Simulation summary

| compound | symmetry | case | theory | remark | result |
|---|---|---|---|---|---|
| Ca4Bi6O13 | Amm2, orthorhombic | - | DFT-r2SCAN | - | energy above the hull (EAH) 4 meV per atom; cohesive energy per atom 4.55 eV/atom; crystal density 7.18 g/cm3; energy of formation including the spin-orbit interaction -1.885 eV/atom |
| Ba2SrMoO6 | C2/m, monoclinic | negative charge carriers (e⁻) | HSE06 with spin–orbit coupling | - | maximum S²σ/τ at 300 K 13 ×10¹⁰ W/(m K² s); maximum S²σ/τ at 600 K 33 ×10¹⁰ W/(m K² s); maximum S²σ/τ at 900 K 47 ×10¹⁰ W/(m K² s) |
| Ba2CaSnTe4 | Cm | - | DFT-HSE06 | - | theoretical electronic band gap 1.43 eV |
| BaAgF5 | C2/c | - | DFT-r2SCAN | - | mean Bader atomic volume of silver 13.2 Å^3; mean Bader atomic volume of barium 23.6 Å^3; mean Bader atomic volume of fluorine 14.0 Å^3 |
| ReTe2 | - | neutral Te vacancy (site 2 of 4) in a sheet, 36-atom cell | DFT-HSE06 | - | out-of-plane distance between the outermost atoms 4.184 Å; mean radial shift ⟨Δr⟩ of the defect's first neighbours (negative if inward) -0.059 Å; greatest distance moved by any host atom 0.224 Å |
| Ca3CuSi3 | C2/m | - | DFT-r2SCAN | - | interband contribution to ε_2 at 3 eV 14; interband contribution to ε_2 at 5 eV 7.5 |
| K2HAsO4·6H2O | Cc, monoclinic | - | DFT-r2SCAN | - | energy above the hull (EAH) 0.0 meV per atom; cohesive energy per atom 3.69 eV/atom; crystal density 2.00 g/cm3 |
| cubic CuAu3(110)/orthorhombic AlInN2(100) [wurtzite (11-20)] stack | - | - | r²SCAN+rVV10 | - | closest atomic contact across the interface 1.91 Å; interface dipole 0.43 eV |
| Fe5Be5GaSi4 | I4 | double counting: fixed, bands: r2scan, kelvin: 600 | r²SCAN+DMFT at 600 K with a fixed double counting | - | spectral weight on magnetic ions normalised to the total at the poorer edge of the DMFT energy gap, assigned 0 if there is no gap or a broad band sets it 0.00 % |
| elpasolite Cs2NaErF6 | - | negative charge carriers (e⁻) | DFT-HSE06 | - | S at carrier concentration 1e+18 cm⁻³ and T = 900 K -534 uV/K; S at carrier concentration 1e+19 cm⁻³ and T = 900 K -337 uV/K; S at carrier concentration 1e+20 cm⁻³ and T = 900 K -155 uV/K |
| Nb2Pd9Sb | P4/mmm | neutral Pd-on-Nb antisite, 24-atom cell, from the pure elements | r²SCAN-L | doubtful: it includes the strain energy of another functional's geometry | E_form 0.27 eV |
| K(HF)(H2PO4) | P2_1/c, monoclinic | negative charge carriers (e⁻) | HSE06 with spin–orbit coupling | - | S at carrier concentration 1e+18 cm⁻³ and T = 600 K -500 uV/K; S at carrier concentration 1e+19 cm⁻³ and T = 600 K -304 uV/K; S at carrier concentration 1e+20 cm⁻³ and T = 600 K -131 uV/K |
| Bi4V2O11 | P-1, triclinic | interstitial H | DFT-HSE06 | - | donor level (+/0) above E_v 1.91 eV; donor level (+/0) below E_c 1.39 eV |
| K2PdRh2O6 | C2/m | - | DFT-r2SCAN | - | V_zz(K) -4.25 ×10²¹ V/m²; η_Q(K) 0.05; magnitude of e²qQ/h at the K site 6.19 MHz; K NQR frequency ν_NQR (highest line) 3.10 MHz; V_zz(Rh) -1.53 ×10²¹ V/m²; η_Q(Rh) 0.08 |
| InSnSe3 | P-1, triclinic | - | HSE06 with spin–orbit coupling | - | intrinsic conductivity per relaxation time σ/τ at 300 K along the least conductive axis 30 ×10¹⁸ per Ω m s; intrinsic conductivity per relaxation time σ/τ at 600 K along the least conductive axis 30 ×10¹⁸ per Ω m s; intrinsic conductivity per relaxation time σ/τ at 900 K along the least conductive axis 31 ×10¹⁸ per Ω m s |
| V5Ru6Rh | Immm, orthorhombic | - | DFT-r2SCAN | - | reflectance at 450 nm 68 %; reflectance at 550 nm 66 %; reflectance at 633 nm 65 %; reflectance at 650 nm 65 % |
| ordered Ga0.5Al0.5As0.5P0.5 | R3m, rhombohedral | - | DFT-r2SCAN | - | pressure coefficient of the highest-frequency mode 6.8 cm-1/GPa; mode gamma of the highest-energy phonon 1.30; lowest Grüneisen parameter among modes from 50 cm-1 upward -1.1; volumetric elastic modulus 81 GPa |
| ordered W0.5Mo0.5S0.5SeTe0.5 | P3m1, trigonal | - | SCAN+rVV10 | - | theoretical electronic band gap 0.00 eV |
| ordered Hf0.5Ti0.5FeIrAl | P-4m2, tetragonal | - | DFT-r2SCAN | - | bulk modulus 222 GPa |
| RbCuCl4 | C2/c, monoclinic | - | r²SCAN+rVV10 | - | magnitude of e²qQ/h at the Cu site 73.4 MHz; Cu NQR frequency ν_NQR (highest line) 36.7 MHz |
| SrAu2ZnAl | F222 | - | DFT-r2SCAN | - | lattice constant a 6.102 Å; cell parameter along the b axis 6.140 Å; unit-cell parameter c 11.46 Å; crystal density 8.881 g/cm3; mean nearest-neighbour distance 2.753 Å; Al–neighbour distance averaged over the 4 closest atoms 2.599 Å |
| Ca3ScHf2As6 | C2/m | - | DFT-r2SCAN | - | mean Bader atomic volume of calcium 13.7 Å^3; mean Bader atomic volume of scandium 11.3 Å^3; mean Bader atomic volume of hafnium 14.3 Å^3; mean Bader atomic volume of arsenic 32.4 Å^3 |
| BaNi2Sb2 | C2/m | - | DFT-r2SCAN | - | V_zz(Ba) -5.35 ×10²¹ V/m²; η_Q(Ba) 0.27; magnitude of e²qQ/h at the Ba site 30.5 MHz; Ba NQR frequency ν_NQR (highest line) 15.4 MHz; V_zz(Ni) -1.54 ×10²¹ V/m²; η_Q(Ni) 0.80 |
| CaIr2SiGe | I4mm | +2% biaxial strain in the (100) plane | PET-OMat-S (machine-learned potential) | - | energy relative to the unstrained structure 9.383 meV per atom; average in-plane normal stress (+ tensile, − compressive) 4.100 GPa |